DFT results

Formula & Symmetry & System & Theory & Remark & Result \\
\hline
orthorhombic SiSe & Cmc2_1 & free carriers (electrons) & HSE06+SOC & - & thermopower at 600 K for a doping level of 1e+18 cm⁻³ -541 uV/K; thermopower at 600 K for a doping level of 1e+19 cm⁻³ -345 uV/K; thermopower at 600 K for a doping level of 1e+20 cm⁻³ -166 uV/K; thermopower at 600 K for a doping level of 1e+21 cm⁻³ -54 uV/K \\
tetragonal Ti4Mn & I4/m & - & r2SCAN & - & lightness in the CIE L*a*b* color space 79; a* (CIELAB colour) 0.00; yellowness (b*) -3; CIELAB chroma 3 \\
CrMnRh2 & P4/mmm & - & r2SCAN & - & ρλ along the worst axis 7.01 ×10⁻¹⁶ Ω m²; current spin polarisation P 1 % \\
BiSeI & Pnma & - & r2SCAN+SOC & The undoped crystal's own electrons and holes change the coefficient by 10 μV/K or more up to 10¹⁸ per cm³ at 900 K, and the second set's often at heavier doping and lower temperature too. Those values hang on the gap, and on giving electrons and holes the same relaxation time. r2SCAN usually makes a gap too narrow. HSE06 gives these bands a gap of 1.39 eV & conductivity-to-relaxation-time ratio (undoped, a direction, 600 K) 0.00015 ×10¹⁸ per Ω m s; conductivity-to-relaxation-time ratio (undoped, a direction, 900 K) 0.0073 ×10¹⁸ per Ω m s; σbb/τ at zero doping and T = 600 K 0.00063 ×10¹⁸ per Ω m s; σbb/τ at zero doping and T = 900 K 0.035 ×10¹⁸ per Ω m s; intrinsic σ/τ along c at 600 K 0.00022 ×10¹⁸ per Ω m s; intrinsic σ/τ along c at 900 K 0.012 ×10¹⁸ per Ω m s \\
Ni2MnO4 & Imma & - & r2SCAN+U & - & enthalpy of formation -1.38 eV/atom \\
tetragonal Ca2Pt7AlP3 & I-4m2 & - & r2SCAN & - & 400–700 nm absorption cross section per volume of a sphere in water in the small-particle limit 17 μm²/μm³; 700–1350 nm absorption cross section per volume of a sphere in water in the small-particle limit 4.0 μm²/μm³ \\
triclinic (C2H10N2)(C4H2O4) & P-1 & - & r2SCAN+rVV10 & - & effective mass of electrons 4.00 mₑ \\
hexagonal CaMgPd & P-62m & - & r2SCAN & - & Ca 3d partial density of states at the Fermi level per eV per Ca atom 0.29; Pd 4d partial density of states at the Fermi level per eV per Pd atom 0.081 \\
CaFe2Cu2Al8 & I4/mmm & randomly mixed alloy & r2SCAN & - & volume 14.9 Å³ per atom \\
triclinic CdZn5S2Se4 & P1 & Ag replacing Zn (Ag_Zn) (site 5 of 5), 1 in every 10 substituted & MS-PBEl & doubtful: the moment doesn't fit the electron count, so bands are partly filled on this k-mesh & net spin magnetisation per cell 0.553 μ_B; largest local spin magnetic moment μ_spin 0.113 μ_B \\
Mg2FeRh4Sn & P4/mmm & - & r2SCAN & - & real permittivity ε′ at 633 nm 3.7; Im(ε) at 633 nm 23 \\
tetragonal RbMg4P2As & P4/mmm & +2.4% uniaxial strain parallel to [100] & LDA & - & theoretical minimum direct band gap 1.203 eV \\